First-principles data

Formula  Symmetry  Case  Method  Result
Ba3BAsS7  #62  -  r²SCAN+rVV10  me* (DOS) 1.5 mₑ; conduction band effective density of states Nc at 300 K 4.4e+19 per cm³; E_CB2 − E_CB1 0.00 eV; effective mass of a hole (m*h) 1.4 mₑ; DOS effective mass m*_DOS (holes) 4.1 mₑ; effective density of states for holes at T = 300 K 2e+20 per cm³
wurtzite-derived magnesium germanium nitride  -  Ge self-interstitial  r²SCAN with HSE06 band edges  number of singly occupied orbitals in the +4 charge state 0.00; number of singly occupied orbitals in the +3 charge state 1; number of singly occupied orbitals in the +2 charge state 0.00; number of singly occupied orbitals in the 0 charge state 0.00; number of singly occupied orbitals in the -1 charge state 1
NbNiB2  #62  (001) surface, 12.2 Å film  HSE12  theoretical electronic band gap 0.0 eV
KSn3As3  #62  -  r²SCAN+rVV10  elastic stiffness constant C11 32.1 GPa; elastic stiffness constant C12 22.2 GPa; elastic stiffness constant C13 10.6 GPa; elastic stiffness constant C22 80.9 GPa; elastic stiffness constant C23 10.9 GPa; elastic stiffness constant C33 31.5 GPa